Simulation summary

compound & space group & functional & result \\
\hline
Hf2Ti2VN5 & I4/mmm & MACE-MPA-0 (machine-learned potential) & unit cell volume (20 atoms) 209.2 Å³ \\
CoFeCrO₄ & Imma, no. 74 & r2SCAN+U & unit cell volume 291.8 Å³; number of atoms in the cell 28; volume per atom 10.42 Å³ \\